DFT results

compound; space group; functional; conventional cell volume (10 atoms) [Å³]; volume per atom [Å³]
Sn3Bi2; Pn-3m; PET-MAD-S 1.6 (machine-learned potential); 383.9; 38.39